Simulation summary

VMoMnFeAl (R3m, #160) by r2SCAN + spin-orbit coupling → orbital moment of V for c-axis magnetisation -0.020 μ_B, μ_orb of V (spins ∥ a) -0.018 μ_B
ScInCrF6 (C2) by r2SCAN + spin-orbit coupling → μ_orb of Cr (spins ∥ [1 0 −0.93]) -0.035 μ_B
TiFeNiRh (Pmmm, #47) by r2SCAN + spin-orbit coupling → orbital magnetic moment of nickel with spins along the b axis 0.022 μ_B
V2RhGa (P4/mmm, #123) by r2SCAN + spin-orbit coupling → orbital moment of V for c-axis magnetisation -0.017 μ_B, μ_orb of V (spins ∥ a) -0.017 μ_B